Computed values

DFT (r2SCAN) predicts that TbZnSn<sub>2</sub> (P4/nmm, #129) has a unit cell volume of 185.7 Å³ and a number of formula units Z of 2.